Simulation summary

ε-Ni₃N, (0001) face, half a plane of N termination above 3 Ni | r2SCAN | outer atoms move out from slab middle (N) -0.19 Å
Co3Ni7 (C2/m), (11-2) surface, ending in Co3Ni7 over Co3Ni7 | r2SCAN | outer atoms move out from slab middle (Co) -0.04 Å | outer atoms move out from slab middle (Ni) -0.04 Å
ullmannite NiSbS, (110) face, S termination above Ni | r2SCAN | outer atoms move out from slab middle (S) -0.29 Å
Bi₂FeGd₆ (P6̄2m), (101̄0) face, Gd termination above Bi | r2SCAN+rVV10 | outer atoms move out from slab middle (Gd) -0.32 Å
LaBaO (P4/nmm), (100) face, half a plane of LaBaO termination above LaBaO | r2SCAN+rVV10 | outer atoms move out from slab middle (La) -0.18 Å | outer atoms move out from slab middle (O) -0.22 Å | outer atoms move out from slab middle (Ba) -0.12 Å